Computed values

InSbS2 [R3m, rhombohedral]; HLE17; computed direct gap E_g,dir: 0.971 eV